{"formula": "YV0.375Al0.625O3", "sg": "#62", "case": "random substitutional alloy", "xc": "r2SCAN+U", "site-averaged size of the atomic-sphere spin moment on vanadium [μB]": 1.49}
{"formula": "Ag2P3", "sg": "#12", "xc": "HSE06", "calculated band gap [eV]": 1.02}
{"formula": "LiRe2Al", "sg": "#99", "xc": "PBEsol", "total magnetic moment per atom [μB per atom]": 0.00}
{"formula": "fluorite-type TbO2", "case": "4f electrons treated as valence", "xc": "r2SCANh", "μ_spin(Tb) [μB]": 6.54, "expt.": "ordered moment 6.25 μB (for Tb)"}